LDA predicts that cubic YPd2Sn [No. 225] has a unit-cell volume (16 atoms) of 292.8 Å³ and a volume per atom of 18.30 Å³.
r²SCAN predicts that Zr3Zn3N [Fd-3m] has a unit-cell volume of 1763 Å³ and a number of formula units Z of 16.
GFN1-xTB (tight binding) gives monoclinic Al4P2AsSb [No. 8] a unit-cell volume (16 atoms) of 354.7 Å³.
GGA-PBEsol gives monoclinic SnGeSeTe [No. 8] a unit-cell volume of 418.7 Å³ and a number of formula units Z of 4.